DFT results

With DFT (PBE), we obtain for TlFeCl4 in I41/a a cell volume (Z = 4) of 761.0 Å³.

Calculations on SrAgP in P$\bar{6}$m2, no. 187 with DFT (r2SCAN) yield a unit cell volume of 70.83 Å³ and a number of atoms in the cell of 3.

Calculations on θ-Al$_{2}$Cu in I4/mcm, no. 140 with EAM (force field) yield a cell volume V of 189.0 Å³ and a number of formula units Z of 4.

With DFT (r2SCAN), we obtain for Ga3AlAs4 in P3m1 a conventional cell volume (8 atoms) of 182.3 Å³.

Calculations on BaSrLa2F10 in I4/mmm with DFT (PBEsol) yield a cell volume of 409.4 Å³ and a number of formula units Z of 2.

Calculations on TaAs in P6$_{3}$/mmc, no. 194 with DFT (r2SCAN) yield a cell volume V (Z = 2) of 70.20 Å³.

Calculations on PdPtAuSn in F$\bar{4}$3m, no. 216 with DFT (r2SCAN) yield a unit cell volume of 271.2 Å³, a number of formula units Z of 4 and a volume per atom of 16.95 Å³.

Calculations on Fe$_{5}$RhN$_{4}$ in P$\bar{4}$m2, no. 115 with DFT (r2SCAN) yield a cell volume (10 atoms) of 112.8 Å³.

Calculations on Zn2Si2Bi3P in P1 with SG4 yield a cell volume V of 212.4 Å³, a number of formula units Z of 1 and a volume per atom of 26.55 Å³.

Calculations on rock-salt LaTe with r2SCANh yield a volume of the conventional unit cell (8 atoms) of 272.3 Å³ and a volume per atom of 34.04 Å³.

Calculations on GaAlBP$_{3}$ in C222$_{1}$, no. 20 with PET-OMat-S (machine-learned potential) yield a cell volume V of 415.9 Å³ and a number of atoms in the cell of 24.

With DFT (r2SCAN), we obtain for Ti$_{6}$Cr$_{6}$SnGe$_{5}$ in P$\bar{6}$, no. 174 a unit cell volume of 280.8 Å³, a number of atoms in the cell of 18 and a volume per atom of 15.60 Å³.

Calculations on Ti2WAl3 in Cmmm with r2SCAN+SOC yield a unit cell volume of 187.5 Å³ and a number of atoms in the cell of 12.

With DFT (PBEsol), we obtain for SrCaAsBr in R3m, no. 160 a unit cell volume (hexagonal axes) of 356.6 Å³ and a number of formula units Z of 3.

With r2SCAN+D4, we obtain for β-BiI a cell volume V of 663.0 Å³ and a number of atoms in the cell of 16.

With DFT (r2SCAN), we obtain for Mg2ZrTiO6 in R3 a conventional cell volume (hexagonal axes) of 324.4 Å³, a number of formula units Z of 3 and a volume per atom of 10.81 Å³.

With RPBE, we obtain for HfO$_{2}$ in Pa$\bar{3}$, no. 205 a unit cell volume (Z = 4) of 143.5 Å³.

Calculations on VRu$_{2}$Ir in Ama2, no. 40 with DFT (r2SCAN) yield a unit cell volume (Z = 4) of 217.0 Å³.

Calculations on Na$_{2}$SnI$_{2}$Cl$_{2}$ in Cmmm, no. 65 with PET-OMat-S (machine-learned potential) yield a cell volume V of 468.7 Å³ and a number of formula units Z of 2.

Calculations on C$_{3}$H$_{3}$P$_{7}$S$_{3}$ in P$\bar{1}$, no. 2 with r2SCAN+rVV10 yield a volume of the unit cell of 530.5 Å³, a number of atoms in the cell of 32 and a volume per atom of 16.58 Å³.

Calculations on TiZr in Pmmn with DFT (PBEsol) yield a unit cell volume (4 atoms) of 78.56 Å³.

Calculations on ThOs$_{2}$Ge$_{2}$ in I4/mmm, no. 139 with DFT (r2SCAN) yield a conventional cell volume (10 atoms) of 184.1 Å³.

Calculations on YBiTe in P3m1, no. 156 with r2SCAN+rVV10 yield a conventional cell volume (Z = 3) of 304.8 Å³.

Calculations on Cs2CdGe in P63/mmc with DFT (r2SCAN) yield a unit cell volume of 439.4 Å³ and a number of formula units Z of 2.